formula	symmetry	system	functional	remark	result
glassy Ge0.31Sb0.14Se0.55	-	-	r²SCAN+rVV10	a learned potential made the glass	density 4.88 g/cm³
NpHfC2	R-3m	-	r²SCAN	-	bulk modulus 190 GPa
cubic bismuth silicon oxide	I23	As(Si), defect formation energy minimized over growth conditions	r²SCAN with HSE06 band edges	-	formation energy with Fermi level at valence band top (charge +1) -2.57 eV; formation energy with Fermi level at valence band top (charge -1) 3.36 eV
Ca2Ni4InSn3	P-4m2	-	r²SCAN	-	reflectance (450 nm) 43 %; reflectance (550 nm) 55 %; reflectance (633 nm) 61 %; reflectance (650 nm) 60 %
rhombohedral In8As5Sb3	R3m	-	optPBE-vdW	doubtful: it includes the strain energy of another functional's geometry	energy of formation -0.1 eV/atom
O'3-NaNiO2	C2/m	double counting: following, bands: pbesol, kelvin: 600	PBEsol+DMFT at 600 K	-	magnetic ions' share of the states at the poorer edge of that gap 0.00 %
Ir2CoNi	-	(100)-cut slab, ~7 Å thick, outermost Co replaced by Pt	r²SCAN	-	calculated band gap 0.0 eV
monoclinic K2NaNpBr6	P21/c	-	HSE	-	calculated least direct gap 3.81 eV
triclinic Ca2Ru7O18	P-1	-	r²SCAN	-	electron mass (at 30° from the normal to the bc plane) 2.4 m_e; electron mass (at 12° from b) 3.4 m_e; electron mass (at 23° from the normal to the ab plane) 5.5 m_e
orthorhombic Rb2GeClBr3 (100)	Immm	film thickness 7.8 Å	PBEsol+D3(BJ)	-	surface electron affinity 3.0 eV
cubic Mg3Zr	Pm-3m	-	r²SCAN	-	volume 22 Å³/atom
Zn deposited on AlN(000-1)	-	-	r²SCAN with HSE06 band edges	this method failed its lab check	electron barrier 3.06 eV; hole barrier 2.55 eV